{"compound": "Ga8N2AsP3Sb2", "space_group": "C2, monoclinic", "method": "DFT-LDA", "theoretical band gap E_g [eV]": 0.64}
{"compound": "Au7Sb (gold antimonide)", "space_group": "C2/m, monoclinic", "method": "r2SCAN meta-GGA", "electronic DOS at the Fermi energy [per eV per atom]": 0.28}
{"compound": "Li3BiO4", "space_group": "P42/mnm", "method": "HSE06 hybrid DFT", "theoretical minimum direct energy gap [eV]": 2.99, "bandgap calculated with spin–orbit coupling (SOC) [eV]": 2.72, "theoretical E_g^dir (with SOC) [eV]": 3.02}
{"compound": "In3Zr4SnTe4 (indium zirconium tin telluride)", "space_group": "Pmmm, orthorhombic", "method": "r2SCAN meta-GGA", "average volume per atom [Å3/atom]": 24.3}
{"compound": "Ca2SnN (calcium tin nitride)", "space_group": "Cmcm, orthorhombic", "method": "r2SCAN meta-GGA", "average volume per atom [Å3/atom]": 21.7}
{"compound": "BaPb2SnS4 (barium lead tin sulfide)", "space_group": "Imma, orthorhombic", "method": "r2SCAN+rVV10", "energy above the convex hull [meV per atom]": 73, "cohesive energy [eV/atom]": 4.05, "calculated density [g/cm³]": 6.06, "SOC-corrected formation energy [eV/atom]": -0.964}
{"compound": "Hf3CP2", "space_group": "Immm, orthorhombic", "method": "r2SCAN meta-GGA", "lowest zone-center optical phonon frequency (negative if imaginary) [cm⁻¹]": 89.94}
{"compound": "monoclinic TaTe2", "space_group": "C2/m, monoclinic", "system": "titanium incorporated on the tantalum sublattice (Ti_Ta) (site 1 of 2), 1 in 9", "method": "DFT-LDA", "remark": "doubtful: it includes the strain energy of another functional's geometry", "substitutional energy [eV]": -0.73}
{"compound": "Se66As23Ge11 glass", "method": "r2SCAN+rVV10", "remark": "a learned potential made the glass; its conductivities tend to be high", "minimum thermal conductivity at 300 K (Cahill-Pohl model) [W m-1 K-1]": 0.25, "high-temperature k_min from the Cahill model [W m-1 K-1]": 0.25, "longitudinal acoustic (LA) sound velocity v_LA [km s⁻¹]": 2.10, "shear sound velocity [km s⁻¹]": 1.11}
{"compound": "Ti8GaC4", "space_group": "I4/m", "system": "neutral O interstitial, 26-atom cell, from the pure elements", "method": "DFT (PBEsol)", "defect formation enthalpy ΔH_f [eV]": -4.26}
{"compound": "TiO2-SiO2 glass (28 mol% SiO2, balance TiO2)", "method": "r2SCAN+rVV10", "remark": "a learned potential made the glass", "high-frequency relative permittivity (ε_∞)": 4.25, "static dielectric constant ε_0": 17.4}
{"compound": "Rb2LiFeF6 (rubidium lithium iron fluoride)", "space_group": "Fm-3m, cubic", "method": "r2SCAN+U", "square root of the per-axis mean-square displacement (MSD) of Rb at 298 K [Å]": 0.111, "square root of the per-axis mean-square displacement (MSD) of Li at 298 K [Å]": 0.187, "square root of the per-axis mean-square displacement (MSD) of Fe at 298 K [Å]": 0.091, "square root of the per-axis mean-square displacement (MSD) of F at 298 K [Å]": 0.117}